Computed values

Mg2Pd2H (space group Cmce), (001) surface
functional: DFT (PBEsol)
surface energy γ: 1.23 J m-2